Na₂PdO₆ (R3̄, no. 148) was studied in PET-OMat-S (machine-learned potential), where its unit cell volume (hexagonal axes, 27 atoms) equals 321.2 Å³. Within GFN1-xTB (tight binding), W2S3Se (P-3m1) (remark: doubtful: it relaxed to a cell whose proportions differ from the given one's by over 8%) is found to have a unit cell volume of 209.8 Å³ and a number of formula units Z of 2. Within GGA-PBEsol, Sr₂Ir₂GaSi (P4mm, no. 99) is found to have a unit cell volume of 134.7 Å³ and a number of formula units Z of 1. Within r²SCAN, cubic GeTe (Fm-3m) is found to have a unit cell volume (8 atoms) of 213.3 Å³ and a volume per atom of 26.66 Å³.